First-principles data

crystal; symmetry; case; functional; remark; formation energy [eV/atom]; expt.
TaC; P6₃/mmc; NiAs-type before relaxation; PBEsol; -; -0.30; TaC (Fm-3m): formation enthalpy = -35 kcal/mol (298 K)
TiAgAl2; P-6m2; -; RPA@r²SCAN; -; -0.21; -
ZnPb₅Se₆; C2/m; -; MACE-MPA-0 (machine-learned potential); -; -0.51; -
BaTm₂NiO₅; Immm; -; r²SCAN+U; -; -3.20; -
Cs₂MnSnSe₄; Fddd; -; r²SCAN+rVV10; -; -1.07; -
HfV2TaC4; Pmm2; -; SOGGA; -; -0.61; -
NaNb₃O₅F₆; C2/c; -; r²SCANh; -; -3.15; -
orthorhombic LaTaO₄; -; -; WC; doubtful: it includes the strain energy of another functional's geometry; -3.40; -
Bi2Sb; P-3m1; -; r²SCAN+rVV10; -; 0.00; -
BeWO₄; P-43m; -; r²SCAN+U; -; -2.31; -
La₂Pt₃InGa₄; P-4m2; -; r2SCAN; -; -0.97; -
Cs₃Bi₂Br₉; P-3m1; -; vdW-DF-cx; -; -1.28; -
Ta₃N₂S; P6₃/mmc; -; HSE06; doubtful: it includes the strain energy of another functional's geometry; -0.79; -
ScHBrI; R3m; -; HSE06+D3(BJ); -; -1.55; -
CrRhO4; P21/c; -; r²SCAN+U; -; -1.57; -
Zr₂SnPtSe₈; P3m1; -; HSE06+D3(BJ); -; -0.99; -